DFT-r2SCAN run on CoGa15O48Si16 (10-11) surface (P31m) (remark: may be polar) finished: surface energy = 1.25 J/m2
r²SCAN with HSE06 band edges run on schafarzikite-type O4Sb2Zn, substitutional nickel on the zinc site, in the growth regime where the defect forms most readily finished: formation energy with Fermi level at valence band top (charge -1) = 4.13 eV, formation energy with Fermi level at valence band top (charge -2) = 7.64 eV